Computed values

| formula | symmetry | case | theory | remark | result |
|---|---|---|---|---|---|
| ordered Hf0.75Ti0.25O2 | P-1 | - | HSE06 | - | calculated VBM–CBM gap 4.6 eV |
| C3H9Cl3GaSb | Pnma | - | r2SCAN+rVV10 | - | avg. Bader charge (Ga) 1.37 e; avg. Bader charge (Sb) 1.22 e; avg. Bader charge (C) -0.46 e; avg. Bader charge (H) 0.07 e; avg. Bader charge (Cl) -0.63 e |
| Mg2TiTa2O8 | C2/c | - | HSE06 | - | largest magnitude of the magnetisation integrated over one Ti-centred atomic sphere 1.30 μ_B |
| Bi2CoRuO8 | Cmmm | at T = 300 K | r2SCAN+U | - | lattice thermal conductivity κ_L in the a direction 13 W m⁻¹ K⁻¹; κ_lat (b axis) 11 W m⁻¹ K⁻¹; LTC along the c-axis 13 W m⁻¹ K⁻¹ |
| Zr2VWCo2Si4 | C222 | - | PBEsol+DMFT | - | maximum PM-phase persistent d-shell moment 0.984 μ_B; instantaneous d-shell moment (maximum over sites) 2.058 μ_B; quasiparticle mass renormalisation 1.652 |
| Ca2NiSn6 | Amm2 | (001) face, terminated by 2 Sn over 2 Sn and Ni | r2SCAN | - | vacuum work function 4.5 eV |
| Tm5Sb3 | Pnma | - | r2SCAN+rVV10 | - | Tm 5d contribution to N(E_F) in states per eV per Tm atom 0.86; Sb 5s contribution to N(E_F) in states per eV per Sb atom 0.007; Sb 5p contribution to N(E_F) in states per eV per Sb atom 0.083 |
| Mg2AgGaAl | P2_1/m | - | r2SCAN | metallic, and in good metals electrons carry most of the heat | B/G 3.45; longitudinal sound velocity 4.42 km/s; transverse acoustic velocity 2.02 km/s; average speed of sound 2.28 km/s; Debye temperature 255 K; lower limit of lattice thermal conductivity 0.66 W m⁻¹ K⁻¹ |
| Nb6MoFe | I4/mmm | - | r2SCAN | - | magnon energy bandwidth 106 meV |
| La2RuAl3 | R-3m | - | r2SCAN | - | small-sphere absorption in water over the 400–700 nm range 14 μm²/μm³; small-sphere absorption in water over the 700–1350 nm range 4.2 μm²/μm³ |
| C15H17F2NO2 | P2_1 | - | r2SCAN+rVV10 shifted to the HSE06 gap | - | refractive index n for 589 nm light polarised at 42° to the c axis 1.58; refractive index n_b at 589 nm 1.79; refractive index n at 39° from [100] (λ = 589 nm) 1.83 |
| NbPt6Ga | P4/mmm | - | mBEEF | - | V/N 15 Å3/atom |
| LaPtGa6 | P4/mmm | - | r2SCAN | - | density of states at the Fermi level 0.30 per eV per atom |
| Mg2Ge2PBi3 | C2 | - | r2SCAN | - | V/N 31 Å3/atom |
| TaCo9Al2 | P4/mmm | - | r2SCAN | - | Ta 5d contribution to N(E_F) in states per eV per Ta atom 0.75; Co 3d contribution to N(E_F) in states per eV per Co atom 0.57; Al 3p contribution to N(E_F) in states per eV per Al atom 0.28 |
| 4H-SiC covered by a-Hf0.9Sr0.1O1.9 | - | - | r2SCAN with hybrid band edges | a learned potential made the glass | valence band discontinuity ΔE_v (positive if higher in 4H-SiC) 2.16 eV |
| Y2Co7 | R-3m | (01-12) face, terminated by Y over 2 Co and, on the other side, terminated by Co over 2 Co and Co | r2SCAN | - | average surface formation energy 1.81 J m⁻²; isotropic part of the mean tensile surface stress 2.4 N/m |
| SrCa2Ni | Cmcm | - | r2SCAN+rVV10 | - | CIELAB lightness L* 84; colour parameter a* -1; colour coordinate b* 3; CIE 1976 a,b chroma 3 |
| ordered AgSn0.5Si1.5As3 | P1 | - | PBEsol | - | bulk modulus K 65 GPa |
| scandium sesquitelluride | Fddd | - | r2SCANh | - | calculated min. direct gap 0.782 eV |
| Na4PtIn3O8 | C2/m | - | r2SCAN | - | electron effective mass 1.20 m_e |
| YMnIr2Al | I-4m2 | - | MACE-MPA-0 (machine-learned potential) | not the ground state | heat of formation -0.6 eV per atom |
| InGa2 | Imma | - | r2SCAN | - | reflectivity for light of wavelength 450 nm 86 %; reflectivity for light of wavelength 550 nm 86 %; reflectivity for light of wavelength 633 nm 86 %; reflectivity for light of wavelength 650 nm 86 % |
| Sr2SnS3 | C2/c | - | r2SCAN+rVV10 | - | calculated min. direct gap (incl. SOC) 2.21 eV |